Sc2Zr5O13 [R3]; r2SCAN; elastic constant C11: 342 GPa; elastic constant C12: 131 GPa; elastic constant C13: 160 GPa; elastic constant C33: 309 GPa; elastic constant C44: 120 GPa; elastic constant C14: 24.0 GPa
Ba2Mn(HPO4)2(H2PO4)2 [P21/c]; r2SCAN+U; elastic constant C44: 31.0 GPa; elastic constant C55: 28.6 GPa; elastic constant C66: 33.3 GPa; elastic constant C15: -4.5 GPa; elastic constant C25: -3.7 GPa; elastic constant C35: 1.5 GPa
Cs₂Ag₂Ni(SCN)₆·2H₂O [#14]; r2SCAN+rVV10; elastic constant C44: 9.4 GPa; elastic constant C55: 6.7 GPa; elastic constant C66: 5.7 GPa; elastic constant C15: -2.3 GPa; elastic constant C25: -1.2 GPa; elastic constant C35: -4.5 GPa
Sn₂P₂Se₆ [#7]; r2SCAN+rVV10; elastic constant C44: 19.2 GPa; elastic constant C55: 16.5 GPa; elastic constant C66: 15.4 GPa; elastic constant C15: -0.4 GPa; elastic constant C25: 1.2 GPa; elastic constant C35: 5.3 GPa
C₂₄H₂₄N₄O₄Si [#2]; r2SCAN+rVV10; elastic constant C45: -1.1 GPa; elastic constant C46: 0.7 GPa; elastic constant C56: 0.5 GPa
Ga₄Al₂Bi intermetallic [#12]; r2SCAN; elastic constant C44: 14.8 GPa; elastic constant C55: 6.6 GPa; elastic constant C66: 13.8 GPa; elastic constant C15: -12.1 GPa; elastic constant C25: -8.6 GPa; elastic constant C35: -7.9 GPa
hafnium zirconium carbide (Hf₃ZrC₂) [#166]; r2SCAN; elastic constant C11: 298 GPa; elastic constant C12: 70.8 GPa; elastic constant C13: 65.1 GPa; elastic constant C33: 243 GPa; elastic constant C44: 39.3 GPa; elastic constant C14: 29.7 GPa
La₆MnGe₂S₁₄ [#143]; r2SCAN; elastic constant C11: 106 GPa; elastic constant C12: 39.6 GPa; elastic constant C13: 47.2 GPa; elastic constant C33: 96.9 GPa; elastic constant C44: 37.6 GPa; elastic constant C14: 2.1 GPa
barium platinum phosphide (BaPt₂P₃) [#14]; r2SCAN; elastic constant C46: 31.0 GPa
Ba₄As₂O [#107]; r2SCAN+rVV10 and r2SCAN; elastic constant C11: 75.5 GPa; elastic constant C12: 24.6 GPa; elastic constant C13: 27.6 GPa; elastic constant C33: 68.2 GPa; elastic constant C44: 17.1 GPa; elastic constant C66: 23.5 GPa
tantalum tungsten selenide (Ta₂WSe₆) [#12]; r2SCAN+rVV10; elastic constant C44: 33.7 GPa; elastic constant C55: 39.1 GPa; elastic constant C66: 23.9 GPa; elastic constant C15: 19.0 GPa; elastic constant C25: 3.6 GPa; elastic constant C35: 32.7 GPa
Ti4Fe2In5 [P2/m]; r2SCAN; elastic constant C46: 1.4 GPa
Ba8Zr3Sb4O24 [I4/mmm]; r2SCAN; elastic constant C11: 260 GPa; elastic constant C12: 78.4 GPa; elastic constant C13: 79.1 GPa; elastic constant C33: 251 GPa; elastic constant C44: 83.5 GPa; elastic constant C66: 84.8 GPa
TiTa₂Mn₃ intermetallic [#123]; r2SCAN; elastic constant C11: 429 GPa; elastic constant C12: 123 GPa; elastic constant C13: 114 GPa; elastic constant C33: 426 GPa; elastic constant C44: 70.0 GPa; elastic constant C66: 74.7 GPa
manganese cobalt germanide (Mn₂Co₃Ge) [#164]; r2SCAN; elastic constant C11: 390 GPa; elastic constant C12: 134 GPa; elastic constant C13: 103 GPa; elastic constant C33: 414 GPa; elastic constant C44: 100 GPa; elastic constant C14: 36.4 GPa
TiV6Mo2 [C2/m]; r2SCAN; elastic constant C55: 55.3 GPa; elastic constant C66: 37.3 GPa; elastic constant C15: 24.4 GPa; elastic constant C25: 0.0 GPa; elastic constant C35: -22.8 GPa